Simulation summary

[strained cells' stresses (r2SCAN)] antiperovskite Ca3BiN [Pm-3m], temperature: 600, bands: hse06, carriers: electrons, doping: 19: longitudinal elastic constant supplied to AMSET = 128 GPa
[strained cells' stresses (r2SCAN)] CuZn2InSe4 [I-42m], temperature: 600, bands: hse06, carriers: holes, doping: 19: longitudinal elastic constant supplied to AMSET = 99 GPa